orthorhombic CdCs2Te2 (space group Ibam, no. 72), 300 K by r2SCAN+rVV10 → median MFP of heat-carrying phonons 13 nm, median group velocity of heat-carrying phonons 1.2 km/s, median τ_ph (heat carriers) 7.4 ps
cubic PtPdNb6 (space group Pm-3, no. 200) by DFT-r2SCAN → volumetric mass density 10.32 g/cm3, mean NN distance 2.649 Å, a-axis length 5.170 Å, Pt–neighbour distance averaged over the 12 closest atoms 2.886 Å, Pd–neighbour distance averaged over the 12 closest atoms 2.893 Å
orthorhombic CuLaCaSeS2 (space group Cmcm, no. 63) by DFT-r2SCAN → calculated bandgap energy 1.6 eV
tetragonal spinel NbZnLiO4 (space group P4322, no. 95), (001)-oriented surface, terminated by half a layer of Zn over O by DFT-r2SCAN → γ_surf 1.0 J/m^2
Ag8Al3 (space group C2/m) by DFT-r2SCAN → interband contribution to ε_2 at 0.5 eV 53, interband contribution to ε_2 at 0.75 eV 24, interband contribution to ε_2 at 1 eV 14, interband contribution to ε_2 at 1.25 eV 9.4, interband contribution to ε_2 at 1.5 eV 9.0, interband contribution to ε_2 at 2 eV 11
C13H14N2O4 (space group P21) by r2SCAN+rVV10 → electron effective mass m* along a direction tilted 5° from the reciprocal axis a* 4.3 m₀, electron effective mass along b 14 m₀, electron effective mass m_e* at 5° from c 30 m₀
tetragonal ordered GaAs0.8Sb0.2 (space group I-4, no. 82), point defect Cd_Ga (next to 4 As), substituted fraction x = 1/20 by DFT-HSE06 (remark: doubtful) → substitution energy 1.3 eV
tetragonal In2AuCuTe4 (space group I-4, no. 82), 300 K by r2SCAN+rVV10 → phonon frequency below which 50% of the heat is carried for a grain size of 100 nm 39 cm-1, phonon frequency below which 90% of the heat is carried for a grain size of 100 nm 71 cm-1
trigonal Ta3TeI4Br3 (space group P3m1, no. 156) by r2SCAN+rVV10 → calculated bandgap energy 0.9 eV
rhombohedral Sn3HfS7Se (space group R3m, no. 160), -1.6% biaxial strain parallel to (0001) by DFT-PBEsol → electron effective mass m* 0.39 m₀
monoclinic Zr2TeSe2 (space group C2/c, no. 15) by DFT-r2SCAN → abs. cross section per particle volume (small sphere in water, 400–700 nm) 14 μm²/μm³, abs. cross section per particle volume (small sphere in water, 700–1350 nm) 12 μm²/μm³
tetragonal Al2Ba2O5 (space group P4/mmm, no. 123), under an applied pressure of 20 GPa by DFT-HSE06 → a-axis length 3.696 Å, unit-cell parameter c 7.794 Å, volumetric mass density 6.373 g/cm3, mean NN distance 1.999 Å
B2 CoAl (space group Pm-3m) by PBEsol+SOC → density of states within about 0.4 eV of the Fermi energy 0.478 states/eV per atom
CaY2Mg6 (space group P6/mmm) by DFT-r2SCAN → average atomic basin volume of calcium from Bader analysis 17.6 Å3, average atomic basin volume of yttrium from Bader analysis 24.1 Å3, average atomic basin volume of magnesium from Bader analysis 25.0 Å3
β-Ga2Se3 (space group Cc), Se on Ga's site, site 4a at 0.03 0.25 0.5 by r2SCAN with HSE06 band edges → acceptor ionization energy (0/-1) 0.81 eV, acceptor level (0/-1) below E_c 1.30 eV, double acceptor level (-1/-2) above E_v 1.85 eV, double acceptor level (-1/-2) below E_c 0.26 eV
cubic CoIrZrMg (space group F-43m, no. 216) by DFT-PBEsol → density of states within about 0.2 eV of the Fermi energy 0.343 states/eV per atom, average v_F 3.382 10⁵ m/s, G_H 74.67 GPa, E_VRH 195.2 GPa, C11 243.1 GPa, C12 131.6 GPa